Simulation summary

| Compound | Symmetry | Case | Functional | Remark | Result | experiment |
|---|---|---|---|---|---|---|
| LiRaB3S6 | Cc, No. 9 | - | DFT (r2SCAN) | - | principal component of the electric field gradient at the lithium site 0.043 ×10²¹ V/m²; EFG asymmetry parameter η at the Li site 0.61; abs(CQ) for Li 0.042 MHz; highest ν_NQR(Li) 0.022 MHz; principal component of the electric field gradient at the radium site 9.03 ×10²¹ V/m²; EFG asymmetry parameter η at the Ra site 1 | - |
| Ti3Cu2In3 | P-62m, No. 189 | - | DFT (r2SCAN) | - | saturation magnetic polarisation Js 0.004 T; spin polarization of the density of states at the Fermi level -35 % | - |
| Ag6MnF12 | R-3 | - | r²SCAN+U | - | bulk elastic modulus 63 GPa | - |
| CsIn2NpCl6 | R3, No. 146 | - | r²SCAN+rVV10 shifted to the HSE06 gap | - | energy at which direct absorption first reaches 1 per micrometre 3.93 eV; calculated absorption onset relative to the band gap 0.32 eV; energy at which direct absorption first reaches 10 per micrometre 4.95 eV; 589 nm absorption coefficient due to k-conserving transitions 0.00 per μm; theoretical maximum power conversion efficiency of a 0.5 μm thick solar cell from direct absorption 0.2 % | - |
| TiMnCo4Pb2 | P4/nmm, No. 129 | - | DFT (PBEsol) | without LO-TO splitting | highest phonon wavenumber at q = 0 (without LO–TO splitting) 247 1/cm | - |
| NaYCoWO6 | P21 | - | r²SCAN+U | - | bulk modulus divided by modulus of rigidity 2.19; longitudinal sound velocity 5.98 km/s; S-wave velocity VS 3.18 km/s; mean sound speed 3.56 km/s; θ_Debye 469 K; minimum phonon thermal conductivity 1.3 W/m·K | - |
| BaNiCl5 | Immm, No. 71 | - | r²SCAN+U+rVV10 | - | single-layer thickness (outermost atoms, center to center) 3.15 Å; center-to-center distance between adjacent layers in the bulk 5.26 Å; shortest interatomic distance between layers 3.32 Å | - |
| NaNpVCl6 | P-31c, No. 163 | 237Np Mössbauer spectrum | DFT (r2SCAN) | - | isomer shift (IS) at the Np site relative to NpAl2 30 mm/s | - |
| Y2Au2Zn3 | C2/m, No. 12 | - | DFT (r2SCAN) | - | Y 4d PDOS at EF (states/eV/Y atom) 0.90; Au 5d PDOS at EF (states/eV/Au atom) 0.058; Zn 3d PDOS at EF (states/eV/Zn atom) 0.007 | - |
| Fe3Pd2 | I4/mmm, No. 139 | - | DFT (r2SCAN) | - | mean E_vac for a set of vacancies 1.50 eV | - |
| Fe4OF6 | P-1 | - | r²SCAN+U | - | mean Bader atomic volume of iron 10.1 Å3; mean Bader atomic volume of oxygen 14.0 Å3; mean Bader atomic volume of fluorine 12.1 Å3 | - |
| HfNbFe2 | P4/mmm, No. 123 | - | DFT (r2SCAN) | - | largest local spin moment inside an integration sphere 1.55 μB | - |
| Ti4CN3 | P2/c, No. 13 | - | DFT (r2SCAN) | - | intraband plasma frequency 5.06 eV; root-mean-square Fermi velocity 5.55 ×10⁵ m/s; ρλ 11.3 ×10⁻¹⁶ Ω m²; smallest intraband plasma frequency 3.24 eV; maximum plasma energy ħω_p 5.90 eV; electrical resistivity times electron mean free path (ρ·λ) for transport along the best axis 8.54 ×10⁻¹⁶ Ω m² | - |
| CuNi3O4 | Cmmm, No. 65 | - | GW (G0W0@r²SCAN) | - | renormalisation factor Z at the valence-band maximum 0.68; Z(CBM) 0.62 | - |
| BaSn2P2(0001) | R-3m, No. 166 | - | DFT (r2SCAN) | - | surface energy 0.19 J m⁻² | - |
| HoNi2Si2 | I4/mmm, No. 139 | - | DFT (r2SCAN) | - | mean Bader atomic volume of holmium 15.0 Å3; mean Bader atomic volume of nickel 13.7 Å3; mean Bader atomic volume of silicon 15.3 Å3 | - |
| Mg2Cd4SSe5 | Pm, No. 6 | neutral Se-site vacancy (site 5 of 5), supercell size: 48 atoms, reference: pure elements | DFT (r2SCAN) | - | formation enthalpy 3.83 eV | - |
| GdSb2O4I | P4/mmm, No. 123 | - | DFT (r2SCAN) | - | effective mass of holes in the a–b plane 0.47 m0 | - |
| Ra2SrAl2As4 | C2/m, No. 12 | - | DFT (r2SCAN) | - | me* 0.33 m0 | - |
| MnSb4O6Cl2 | P212121, No. 19 | - | hybrid DFT (HSE06) | - | calculated Eg (direct) 3.67 eV; calculated band gap with SOC 3.63 eV | - |
| AgGe2SiP4 | Fmm2 | - | DFT (r2SCAN) | - | second-order elastic constant C11 117 GPa; second-order elastic constant C12 48.2 GPa; second-order elastic constant C13 43.7 GPa; second-order elastic constant C22 156 GPa; second-order elastic constant C23 71.7 GPa; second-order elastic constant C33 94.3 GPa | - |
| TiCr2GeC2 | P63/mmc, No. 194 | - | DFT (r2SCAN) | - | maximum local magnetic moment 1.91 μB; saturation magnetic polarisation Js 0.71 T; absolute value of the spin polarization at EF 28 %; energetic preference for ferromagnetism over the lowest-lying alternative ordering 5 meV per magnetic atom | - |
| Ag2Al2SeS3 | C2, No. 5 | - | DFT (r2SCAN) | - | Ag rms displacement from equilibrium along a, ⟨u_a²⟩^(1/2), at 298 K 0.175 Å; r.m.s. amplitude of vibration of silver parallel to the b axis at 298 K 0.173 Å; r.m.s. amplitude of thermal vibration of Ag along the c-axis at T = 298 K 0.156 Å; Al rms displacement from equilibrium along a, ⟨u_a²⟩^(1/2), at 298 K 0.103 Å; r.m.s. amplitude of vibration of aluminum parallel to the b axis at 298 K 0.104 Å; r.m.s. amplitude of thermal vibration of Al along the c-axis at T = 298 K 0.104 Å | - |
| amorphous Ge48Se38Te14 | - | - | r²SCAN with HSE06's shift | a learned potential made the glass | n at 1550 nm 3.737 | - |
| half-Heusler NbCoSb | - | - | DFT (r2SCAN) | - | calculated density 8.64 g/cm³; E_compound − E_competing phases 159 meV per atom; cohesive energy (E_coh) 4.76 eV per atom; density of states at the Fermi level 1.14 per eV per atom | density = 8.853 g/cm³ (half-Heusler, polycrystal, from lattice constant, hot pressed at 1000 C, X-ray density) |
| CaIr2B2 | Fddd, No. 70 | - | DFT (r2SCAN) | - | second-order elastic constant C11 214 GPa; second-order elastic constant C12 151 GPa; second-order elastic constant C13 183 GPa; second-order elastic constant C22 319 GPa; second-order elastic constant C23 113 GPa; second-order elastic constant C33 266 GPa | - |
| CrNb3Se8 | R3m, No. 160 | - | r²SCAN+rVV10 | - | maximum local magnetic moment 2.60 μB; saturation magnetic polarisation Js 0.00 T; absolute value of the spin polarization at EF 0.00 %; energetic preference for ferromagnetism over the lowest-lying alternative ordering -22 meV per magnetic atom | - |
| P42/mmc PtS(101) with a P-6m2 WC(11-20) overlayer | - | - | r²SCAN+rVV10 | - | d_min (film–substrate) 1.78 Å; interface dipole potential -0.40 eV | - |
| Ti4Co3Pd | R-3m | - | DFT (PBEsol) | - | heat of formation -0.40 eV per atom | - |
| LaHf2CuP4 | Cmcm, No. 63 | - | DFT (r2SCAN) | - | intraband plasma frequency 1.77 eV; root-mean-square Fermi velocity 4.04 ×10⁵ m/s; ρλ 66.9 ×10⁻¹⁶ Ω m²; smallest intraband plasma frequency 1.67 eV; maximum plasma energy ħω_p 1.95 eV; electrical resistivity times electron mean free path (ρ·λ) for transport along the best axis 52.8 ×10⁻¹⁶ Ω m² | - |